When Sn4SSeTe2 (R-3m, #166) (at 1.5 GPa) is calculated with r2SCAN, the lowest zone-centre optic mode frequency (negative when imaginary) is -49.24 cm⁻¹. We ran HSE06 on Cu2HgBrCl2I (P1) and found that its lowest zone-centre optic mode frequency (negative when imaginary) is 31.93 cm⁻¹. We ran HSEsol on CaReF6 (R-3) (+1% biaxial strain in the (11-20) plane) and found that its lowest zone-centre optic mode frequency (negative when imaginary) is 22.33 cm⁻¹. When KIrF6 (R-3m, #166) is calculated with SevenNet-0 (machine-learned potential), the lowest zone-centre optic mode frequency (negative when imaginary) is -41.92 cm⁻¹. We ran HSE06 on pyrite-type SnO2 (+1.5% shear strain between [110] and [001]) and found that its lowest zone-centre optic mode frequency (negative when imaginary) is 112.1 cm⁻¹. We ran rVV10 on YAuSTe (R-3m, #166) (on the lattice of LaAuSTe) and found that its lowest zone-centre optic mode frequency (negative when imaginary) is 13.35 cm⁻¹. When NiCu7 (Fm-3m, #225) is calculated with PBEsol, the lowest zone-centre optic mode frequency (negative when imaginary) is 124.4 cm⁻¹, the total EPC strength λ is 0.089 and the mean free path le of conduction electrons at 300 K is 38.81 nm. We ran r2SCAN on LaPtSb (F-43m, #216) and found that its lowest zone-centre optic mode frequency (negative when imaginary) is 79.42 cm⁻¹. When MoIr (P4/mmm, #123) (on the lattice of VIr) is calculated with HSEsol, the lowest zone-centre optic mode frequency (negative when imaginary) is 183.0 cm⁻¹. We ran PBEsol on In7N2P4As (R3m, #160) (-1.5% uniaxial strain along [11-20]) and found that its lowest zone-centre optic mode frequency (negative when imaginary) is 26.83 cm⁻¹. When ZnIn4P4Se (R3m) is calculated with MACE-MPA-0 (machine-learned potential), the lowest zone-centre optic mode frequency (negative when imaginary) is 35.37 cm⁻¹. When KAgBiCl6 (C2, #5) is calculated with PET-MAD-S 1.6 (machine-learned potential), the lowest zone-centre optic mode frequency (negative when imaginary) is 29.24 cm⁻¹. When Pb2Cd2S3Se (R-3m) is calculated with PET-OMAD-S (machine-learned potential), the lowest zone-centre optic mode frequency (negative when imaginary) is 45.60 cm⁻¹. We ran r2SCAN on Sc2InGaO6 (P-3m1, #164) (at 3 GPa) and found that its lowest zone-centre optic mode frequency (negative when imaginary) is 69.50 cm⁻¹. We ran PBEsol on CaSiPAs (I212121) and found that its lowest zone-centre optic mode frequency (negative when imaginary) is 60.29 cm⁻¹. When W2GaC (R3m) (on the lattice of V2GaC) is calculated with r2SCAN, the lowest zone-centre optic mode frequency (negative when imaginary) is 114.6 cm⁻¹. When Mg2NaAlTe4 (I-42m, #121) is calculated with PBEsol, the lowest zone-centre optic mode frequency (negative when imaginary) is 39.04 cm⁻¹, the average electronic part of the relative permittivity is 5.681, the mean long-wavelength refractive index is 2.383 and the signed birefringence (nε − nω) is 0.022. When AlInAsSb (R3m) is calculated with r2SCAN, the lowest zone-centre optic mode frequency (negative when imaginary) is 48.91 cm⁻¹, the orientation-averaged phonon thermal conductivity at 300 K is 20.71 W/(m·K), the lattice thermal conductivity perpendicular to the c axis at 300 K is 22.16 W/(m·K), the phonon thermal conductivity along the c-axis at 300 K is 17.80 W/(m·K) and the average κL at 300 K (isotopically pure) is 20.86 W/(m·K). When Sc2Zr2FeRuCo2 (I4mm, #107) (+2.4% biaxial strain in the (001) plane, other dimensions held) is calculated with PET-OMat-S (machine-learned potential), the lowest zone-centre optic mode frequency (negative when imaginary) is 104.4 cm⁻¹. We ran optB86b-vdW on Mg2LuAg (F-43m, #216) and found that its lowest zone-centre optic mode frequency (negative when imaginary) is 96.34 cm⁻¹. We ran PBEsol on V8SiGe3 (P422) (on the lattice of Mo8SiGe3) and found that its lowest zone-centre optic mode frequency (negative when imaginary) is 61.69 cm⁻¹. We ran HSEsol on HfTa2Zn3 (P4/mmm, #123) and found that its lowest zone-centre optic mode frequency (negative when imaginary) is 88.41 cm⁻¹. When Zr4Ta4Se3S (I4mm, #107) (on the lattice of Ti4Ta4Se3S) is calculated with r2SCAN+D3(BJ), the lowest zone-centre optic mode frequency (negative when imaginary) is 80.58 cm⁻¹. We ran MACE-MPA-0 (machine-learned potential) on UNi5 (F-43m) (+2% biaxial strain in the (001) plane) and found that its lowest zone-centre optic mode frequency (negative when imaginary) is 59.17 cm⁻¹.